With r²SCAN+rVV10, we obtain for H6 K2 O6 Pt1 in P$\bar{3}$, no. 147 an E$_{coh}$ (SOC) of 3.81 eV atom⁻¹.
Calculations on Hf1 Ru2 Si1 in Fm$\bar{3}$m, no. 225 with r²SCAN yield an E$_{coh}$ (SOC) of 6.57 eV atom⁻¹.
With r²SCAN+rVV10, we obtain for KCuOsCl6 in C2 an E$_{coh}$ (SOC) of 3.37 eV atom⁻¹.
With r²SCAN, we obtain for Al3 Ir1 Y2 in P6$_3$/mmc, no. 194 an E$_{coh}$ (SOC) of 5.05 eV atom⁻¹.